Computed values

- Sc4Ir7Ge6 in Im-3m: DFT-r2SCAN energy above the convex hull 0.0 meV/atom, cohesive energy per atom 6.18 eV per atom, density of states at the Fermi energy 0.38 per eV per atom, bare Sommerfeld coefficient 15.3 mJ/(mol K²), mass per unit volume 12.05 g/cm3, formation energy per atom including spin-orbit coupling -0.911 eV per atom
- Ti3Ta2C4 in C2/m: DFT-r2SCAN energy above the convex hull 35 meV/atom, cohesive energy per atom 7.60 eV per atom, density of states at the Fermi energy 0.28 per eV per atom, bare Sommerfeld coefficient 5.94 mJ/(mol K²), mass per unit volume 8.84 g/cm3, formation energy per atom including spin-orbit coupling -0.887 eV per atom
- trigonal LiRh3Si2 in P-3m1, trigonal: DFT-r2SCAN energy above the convex hull 0.0 meV/atom, cohesive energy per atom 5.41 eV per atom, density of states at the Fermi energy 0.25 per eV per atom, bare Sommerfeld coefficient 3.48 mJ/(mol K²), mass per unit volume 8.46 g/cm3
- tetragonal RhPtNi2 in I-4m2, tetragonal: PBEsol+DMFT Sommerfeld constant 27.920 mJ/(mol K²)
- tetragonal MgZr4Co5 in P4/mmm, tetragonal: DFT-r2SCAN energy above the convex hull 36 meV/atom, cohesive energy per atom 5.04 eV per atom, density of states at the Fermi energy 0.52 per eV per atom, bare Sommerfeld coefficient 12.4 mJ/(mol K²), mass per unit volume 7.04 g/cm3
- amorphous Ge0.44S0.23Te0.22Se0.11: r2SCAN+rVV10 (remark: a learned potential made the glass) vibrational entropy S_vib at 300 K 4.74 k_B per atom, zero-point energy (ZPE) 28.8 meV/atom
- orthorhombic Pd2B in Pnnm, orthorhombic: DFT-r2SCAN 50 K vibrational entropy 9.0 J/(mol K), 100 K vibrational entropy 29.1 J/(mol K), 200 K vibrational entropy 61.2 J/(mol K), 298 K vibrational entropy 84.9 J/(mol K), 600 K vibrational entropy 132.3 J/(mol K), 1000 K vibrational entropy 169.2 J/(mol K)
- tetragonal TbTiSi in P4/nmm, tetragonal: PBEsol+DMFT at 600 K with a fixed double counting (remark: 4f levels left out) DMFT magnetic-ion character of the band-edge states (lesser of the two edge values, 0 if there is no gap or a broad band defines it) 0.00 %, electronic heat capacity coefficient by DMFT 11.58 mJ/(mol K²)
- rhombohedral LaCuSe3 in R-3c, rhombohedral: PBEsol+DMFT Sommerfeld constant 3.795 mJ/(mol K²)
- MgSc2O4 in Fd-3m: DFT-r2SCAN 50 K vibrational entropy 2.8 J/(mol K), 100 K vibrational entropy 16.1 J/(mol K), 200 K vibrational entropy 62.3 J/(mol K), 298 K vibrational entropy 108.5 J/(mol K), 600 K vibrational entropy 212.8 J/(mol K), 1000 K vibrational entropy 297.5 J/(mol K)
- GeO2 in I41/amd: DFT-PBEsol minimum optical phonon frequency ω_min at the Γ point (imaginary modes negative) 192.4 cm^-1, linear CTE α_avg (300 K) 4.479 10⁻⁶/K, mean Gruneisen parameter ⟨γ⟩ (300 K) 0.880, molar heat capacity at constant pressure and 300 K 52.98 J/(mol K), entropy at 298.15 K 47.28 J/(mol K) [experiment: GeO2 (amorphous): linear thermal expansion coefficient = 6 10⁻⁶/K, Grüneisen parameter = 0.2 (293 K); GeO2 (phase not stated): heat capacity = 50 J/(mol K); GeO2 (tetragonal, P42/mnm): standard entropy = 9.5 cal/(mol K) (298 K)]
- monoclinic Ca3Ni2Zn4 in C2/m, monoclinic: DFT-r2SCAN energy above the convex hull 63 meV/atom, cohesive energy per atom 2.59 eV per atom, density of states at the Fermi energy 0.59 per eV per atom, bare Sommerfeld coefficient 12.51 mJ/(mol K²), mass per unit volume 4.66 g/cm3
- tetragonal SrMnZnP in P4/nmm, tetragonal: PBEsol+DMFT Sommerfeld constant 28.948 mJ/(mol K²)
- tetragonal Ag2ZnSiTe4 in I-4, tetragonal: r2SCAN+rVV10 50 K vibrational entropy 72.8 J/(mol K), 100 K vibrational entropy 156.8 J/(mol K), 200 K vibrational entropy 271.2 J/(mol K), 298 K vibrational entropy 345.6 J/(mol K), 600 K vibrational entropy 481.6 J/(mol K), 1000 K vibrational entropy 583.2 J/(mol K)
- monoclinic Cr2Pd4Au3 in C2/m, monoclinic: DFT-r2SCAN energy above the convex hull 2 meV/atom, cohesive energy per atom 3.91 eV per atom, density of states at the Fermi energy 0.53 per eV per atom, bare Sommerfeld coefficient 11.16 mJ/(mol K²), mass per unit volume 13.15 g/cm3, formation energy per atom including spin-orbit coupling -0.179 eV per atom
- monoclinic Li3Cd2RhO6 in C2/m, monoclinic: DFT-r2SCAN energy above the convex hull 74 meV/atom, cohesive energy per atom 3.87 eV per atom, density of states at the Fermi energy 0.21 per eV per atom, bare Sommerfeld coefficient 5.9 mJ/(mol K²), mass per unit volume 5.68 g/cm3
- hieratite (potassium fluorosilicate) (K2SiF6): DFT-r2SCAN 50 K vibrational entropy 28.8 J/(mol K), 100 K vibrational entropy 80.1 J/(mol K), 200 K vibrational entropy 163.8 J/(mol K), 298 K vibrational entropy 229.5 J/(mol K), 600 K vibrational entropy 366.3 J/(mol K), 1000 K vibrational entropy 476.1 J/(mol K) [experiment: standard entropy = 226 J/(mol K) (298 K)]
- stannite Cu2CdSiTe4 in I-42m, tetragonal: r2SCAN+rVV10 isochoric molar heat capacity at 50 K 84.0 J/(mol K), isochoric molar heat capacity at 100 K 142.4 J/(mol K), isochoric molar heat capacity at 200 K 179.2 J/(mol K), isochoric molar heat capacity at 298 K 189.6 J/(mol K), isochoric molar heat capacity at 600 K 196.8 J/(mol K), isochoric molar heat capacity at 1000 K 198.4 J/(mol K)
- orthorhombic SrAu10Sn in Pmmm, orthorhombic: DFT-r2SCAN energy above the convex hull 60 meV/atom, cohesive energy per atom 3.48 eV per atom, density of states at the Fermi energy 0.37 per eV per atom, bare Sommerfeld coefficient 10.6 mJ/(mol K²), mass per unit volume 14.34 g/cm3, formation energy per atom including spin-orbit coupling -0.204 eV per atom
- tetragonal BaRuAs in P4/nmm, tetragonal: PBEsol+DMFT Sommerfeld constant 5.553 mJ/(mol K²)
- PdSb3 in Im-3: r2SCAN+rVV10 energy above the convex hull 35 meV/atom, cohesive energy per atom 3.44 eV per atom, density of states at the Fermi energy 0.54 per eV per atom, bare Sommerfeld coefficient 5.08 mJ/(mol K²), mass per unit volume 7.40 g/cm3, formation energy per atom including spin-orbit coupling -0.225 eV per atom
- tetragonal Ti4TaRu5 in P4/mmm, tetragonal: DFT-r2SCAN energy above the convex hull 9 meV/atom, cohesive energy per atom 6.57 eV per atom, density of states at the Fermi energy 0.30 per eV per atom, bare Sommerfeld coefficient 7.1 mJ/(mol K²), mass per unit volume 9.94 g/cm3, formation energy per atom including spin-orbit coupling -0.756 eV per atom
- rhombohedral CaTi4Te8 in R-3m, rhombohedral: r2SCAN+rVV10 energy above the convex hull 56 meV/atom, cohesive energy per atom 4.19 eV per atom, density of states at the Fermi energy 0.56 per eV per atom, bare Sommerfeld coefficient 17.2 mJ/(mol K²), mass per unit volume 5.41 g/cm3, formation energy per atom including spin-orbit coupling -0.955 eV per atom
- La2Ru3RhSi2P2 in C2: PBEsol+DMFT Sommerfeld constant 7.92 mJ/(mol K²)